Formula  Symmetry  System  Theory  Remark  Result  measured
rhombohedral AlV₂C  R3m, #160  -  PBEsol  -  Drude plasma energy (along c) 2.189 eV; resistivity times mean free path, ρλ (mean over directions) 11.94 10⁻¹⁶ Ω m²; resistivity times mean free path, ρλ (in the basal plane) 9.015 10⁻¹⁶ Ω m²; resistivity times mean free path, ρλ (along c) 34.05 10⁻¹⁶ Ω m²; energy relative to the P63/mmc structure 13.10 meV/atom; Poisson's ratio (Hill average) 0.196  AlV2C (211 MAX phase, P63/mmc): Poisson's ratio = 0.2
hexagonal Cu₅W  P-62m, #189  on the lattice of WRu5  r2SCAN  doubtful  Drude plasma energy (along c) 2.906 eV  -